DFT results

[r²SCAN with spin–orbit coupling] Cs3Co(NO2)6 (Fm-3): valence-band ΔSO = 0.060 eV, valence-band spin-splitting energy = 0.00 meV, valence-band spin-splitting coefficient α = 0.00 eV Å, conduction band spin-splitting energy = 0.00 meV, spin-splitting strength α in the conduction band = 0.00 eV Å
[r²SCAN with spin–orbit coupling] cubic Pt2As2O7 (Fd-3m, no. 227): valence-band ΔSO = 0.35 eV, valence-band spin-splitting energy = 0.00 meV, valence-band spin-splitting coefficient α = 0.00 eV Å, conduction band spin-splitting energy = 0.00 meV, spin-splitting strength α in the conduction band = 0.00 eV Å